We ran HSE on CdIrCl6 (C2) and found that its max abs(m) in Ir atomic spheres is 0.59 μB.
We ran r²SCAN on RhPtAl (I4mm) and found that its width of the hyperbolic region is 0.00 eV and its average interband dielectric loss factor ε″ over the 800–2500 nm band is 33.
When TmFe4Ge2 (Pnnm) is calculated with r²SCAN, the formation energy per atom is -0.30 eV per atom.
We ran r²SCAN on K3Tl2RhO6 (C2/m) and found that its dNN(Rh–O) is 2.06 angstrom, its dNN(Tl–O) is 2.34 angstrom and its dNN(K–O) is 2.64 angstrom.
We ran r2SCAN with hybrid band edges on La0.9Ti0.1O1.55 on a 1L-WSe2 substrate (remark: a learned potential made the glass; this method failed its lab check) and found that its conduction band offset (La0.9Ti0.1O1.55 minus WSe2) is 3.051 eV and its valence band offset (barrier for holes from WSe2 into La0.9Ti0.1O1.55) is 0.302 eV.
When HfSe2IBr (P-1) is calculated with r2SCAN+rVV10, the minimum Se–Se interatomic distance is 2.34 angstrom, the dNN(Hf–Br) is 2.69 angstrom and the dNN(Hf–I) is 2.94 angstrom.
When C14H14N2NiO5S2 (P-1) is calculated with r2SCAN+rVV10, the single-crystal elastic constant C45 is -2.7 GPa, the single-crystal elastic constant C46 is 0.1 GPa and the single-crystal elastic constant C56 is 0.9 GPa.
We ran r²SCAN on GeSi2N4 (Fd-3m) and found that its calculated bandgap is 3.79 eV.
When the Na(110)/FeAl6(111) interface is calculated with r2SCAN+rVV10, the ideal work of separation (W_sep) is 1.09 J m⁻², the smallest cross-interface atomic separation is 2.94 angstrom and the ΔΦ (Na relative to FeAl6) is -1.41 eV.
We ran r²SCAN on Ti11CrAl6N6 (P31m) and found that its net spin moment is 0.00 Bohr magnetons per atom.
We ran r2SCAN+rVV10 on C7H6S5 (P-1) and found that its calculated direct gap Eg^dir is 1.62 eV.
We ran GGA-PBEsol on WNbPt2 (Cmmm) (constrained to the WMoPt2 lattice) and found that its calculated bandgap is 0.00 eV.